Calculated properties

CdHg2S6Zn3 (#156); HSE06; theoretical VBM–CBM gap 1.28 eV
NaLiCaCl4 (Imma); r²SCAN+rVV10; hull distance 24 meV per atom; cohesive energy per atom 3.86 eV atom⁻¹; crystallographic density Dx 2.10 g/cm3
BaIn4Ga3 (P4/mmm); r²SCAN; nearest-neighbour Ga–Ga distance 2.53 Å; NN In–Ga separation 2.85 Å; NN Ba–In separation 3.64 Å
Ag2ScZn2 (#8); r²SCAN; Sc-site Vzz 1.11 ×10²¹ V/m²; asymmetry parameter η of the Sc EFG tensor 0.05; Sc NQCC (absolute value) 5.89 MHz; maximum scandium nuclear quadrupole resonance (NQR) frequency 1.26 MHz
C8H8N2Br2 (#12); r²SCAN+rVV10; elastic tensor component C44 3.6 GPa; elastic tensor component C55 10.2 GPa; elastic tensor component C66 7.4 GPa; elastic tensor component C15 -0.7 GPa; elastic tensor component C25 0.7 GPa; elastic tensor component C35 -1.3 GPa
CaP2Zn2 (#164); HSE06@PBE; theoretical VBM–CBM gap 1.58 eV
AgAl4Ga3Sr2 (#115); r²SCAN; volume-normalised absorption cross-section of a small spherical particle in water over 400–700 nm 10 μm²/μm³; volume-normalised absorption cross-section of a small spherical particle in water over 700–1350 nm 5.8 μm²/μm³
HfTe (#109); SCAN+rVV10; theoretical VBM–CBM gap 0.00 eV
CeLi3Sb2 (#164); r²SCAN; net spin moment 0.00 μB per atom
CeNiAlGa3 (Cmcm), on the lattice of CeNiAlSi3; MS1; D(E) averaged from about 0.4 eV below to about 0.4 eV above EF 0.998 states/eV per atom
Cs4La3O8Y (#166); r²SCAN shifted to the HSE06 gap; long-wavelength refractive index 1.91; ε_inf 3.65; refractive index at 589 nm 1.95; long-wavelength refractive-index anisotropy 0.059; refractive-index anisotropy at 589 nm 0.062; Abbe no. 35
CsCuC2 (P42/mmc); PET-OMAD-S (machine-learned potential); volume 27.2 Å³ per atom
AlGa2Ta (#119); r²SCAN; ρ (I ∥ a) at 300 K 24 micro-ohm cm; c-axis resistivity at 300 K 36 micro-ohm cm
PrRbTe4 (#125); r²SCANh (remark: 4f levels left out); theoretical VBM–CBM gap 0.97 eV
AgBr6Sr (#2); r²SCAN+rVV10; nearest-neighbour Br–Br distance 2.42 Å; NN Ag–Br separation 2.58 Å; NN Sr–Br separation 3.06 Å
ErAgS2 (I41md); r²SCAN + SOC; number density of carriers of each sign without doping at 900 K 2.1e+16 per cm³